DFT results

Calculations on Ba$_{2}$FeO$_{6}$Sb (space group Fm$\bar{3}$m) with SCAN (remark: not the ground state) yield a total magnetic moment per formula unit of 5.0 μ_B.